Simulation summary

HfTa2VC3 (R3m) by BEEF-vdW => conventional cell volume (hexagonal axes, Z = 3) 256.9 Å³, volume per atom 12.23 Å³
CdSeO4 (Pmn21) by r2SCAN+rVV10 => conventional cell volume (Z = 2) 158.3 Å³
InTi2RuO5 (P21/m) by r2SCAN+U => conventional cell volume (72 atoms) 955.4 Å³
K2TeI4 (I4/mmm) by rSCAN => conventional cell volume 632.1 Å³, number of atoms in the cell 14